Computed values

Crystal	Space group	System	Functional	Remark	Result
orthorhombic Ti₄Fe₂As₃	#38	-	DFT-r2SCAN	metallic, and in good metals electrons carry most of the heat	B/G ratio 1.73; longitudinal sound velocity v_L 6.29 km/s; transverse speed of sound 3.59 km/s; average sound velocity 3.99 km/s; θ_Debye 485 K; κ_ph,min 1.3 W/mK
SnO2	P42/mnm	N migration by the interstitial mechanism, rutile, charge +3	DFT-HSE06	-	E_m along [0 0 1] 0.69 eV
SnGe2	C2221	-	B1WC	-	calculated E_gap 0.55 eV
MgTaRuAu	F-43m	on the lattice of MgTaRuIr	HSE03	-	density of electronic states g(E) within roughly 0.2 eV on either side of the Fermi level 0.554 states/eV per atom; average band velocity magnitude at E_F 4.909 10⁵ m/s
orthorhombic V₃O₇	#59	-	r2SCAN+U+rVV10	-	m_e* 5.90 m0
monoclinic Sc₄BiSbSe₂	#10	-	DFT-r2SCAN	-	elastic constant C46 17.5 GPa
monoclinic Ca₆Si₂O	#14	nitrogen interstitial defect	the study of a defect (r2SCAN, against HSE06's band edges)	-	mid-gap defect formation energy in the most favourable chemical-potential limit -0.99 eV; interstitial formation energy at mid-gap (elemental reference) -3.68 eV
interface of CdS₁₋ₓTeₓ (x = 0.1875) with Zn₀.₈₁₂₅Mg₀.₁₈₇₅Se₀.₁₈₇₅Te₀.₈₁₂₅, (001) orientation, at the in-plane lattice constant of GaSb	-	-	HSE06 + spin-orbit coupling	-	conduction band offset (Zn₀.₈₁₂₅Mg₀.₁₈₇₅Se₀.₁₈₇₅Te₀.₈₁₂₅ relative to CdS₀.₈₁₂₅Te₀.₁₈₇₅) 0.948 eV; valence band offset (CdS₀.₈₁₂₅Te₀.₁₈₇₅ relative to Zn₀.₈₁₂₅Mg₀.₁₈₇₅Se₀.₁₈₇₅Te₀.₈₁₂₅) -0.499 eV; calculated band gap of CdS₀.₈₁₂₅Te₀.₁₈₇₅ 1.483 eV; calculated band gap of Zn₀.₈₁₂₅Mg₀.₁₈₇₅Se₀.₁₈₇₅Te₀.₈₁₂₅ 1.932 eV
tetragonal ZrNiSi	#139	-	DFT-r2SCAN	-	density of electronic states g(E) within roughly 0.2 eV on either side of the Fermi level 0.649 states/eV per atom; intraband plasma frequency ω_p (isotropic average) 3.962 eV; in-plane Drude plasma frequency 3.231 eV; bare c-axis plasma frequency ω_p,c 5.120 eV; (ρλ)_avg over directions 12.12 10⁻¹⁶ Ω m²; resistivity–mean free path product in the basal plane 15.11 10⁻¹⁶ Ω m²
Cd3O2Cl2	P21/c	(001) surface, 8.9 Å film	DFT-PBEsol	-	surface energy per unit area 0.55 J m⁻²
tetragonal NdCuSb₂	#129	-	DFT-r2SCAN	-	superconducting gap with the 4f electrons treated as nonmagnetic 0.042 meV; London penetration depth in the absence of 4f moments 47 nm; coherence length in the absence of 4f local moments 2900 nm; γ (with electron-phonon mass enhancement) 4.3 mJ/(K² mol of formula units); DOS at E_F summed over both spin channels 0.32 per eV per atom; plasma frequency ω_p 5.0 eV
orthorhombic Cs₂S₃	#36	-	r2SCAN+rVV10	-	mean phonon frequency ⟨ω⟩ for Cs atoms 58 cm^-1; mean phonon frequency ⟨ω⟩ for S atoms 205 cm^-1